Computed values

Within r²SCAN+rVV10, Sc2Si2O7 in P21/c is found to have a ΔH_f of -3.5 eV per atom.
PaMoO5 in C2/c was studied in DFT-r2SCAN, where its ΔH_f equals -2.9 eV per atom.